{"formula": "SrSmAl3O7", "sg": "Cmm2", "xc": "DFT-r2SCAN", "volume of the unit cell (48 atoms) [Å³]": 631.2}
{"formula": "HfMoC", "sg": "R3m", "xc": "PET-OMAD-S (machine-learned potential)", "volume of the unit cell (hexagonal axes) [Å³]": 124.8, "number of formula units Z": 3, "volume per atom [Å³]": 13.87}
{"formula": "LaSb2O4Br", "sg": "P4/mmm", "xc": "DFT-HSE06", "unit-cell volume [Å³]": 138.1, "number of formula units Z": 1}
{"formula": "SnNiIn2", "sg": "P3m1", "xc": "DFT-PBEsol", "volume of the conventional unit cell (4 atoms) [Å³]": 86.10, "volume per atom [Å³]": 21.52}
{"formula": "InTa2Nb6S24", "sg": "C2/m", "xc": "vdW-DF-cx", "conventional cell volume (66 atoms) [Å³]": 1199, "volume per atom [Å³]": 18.16}
{"formula": "LaMn4Ge6", "sg": "Cm", "xc": "DFT-r2SCAN", "conventional cell volume [Å³]": 402.2, "number of formula units Z": 2}
{"formula": "CaSb2O4", "sg": "I4/mmm", "xc": "SevenNet-0 (machine-learned potential)", "unit cell volume [Å³]": 212.5, "number of formula units Z": 2}
{"formula": "TiSn", "sg": "I4/mmm", "xc": "DFT-PBEsol", "unit cell volume (8 atoms) [Å³]": 168.3}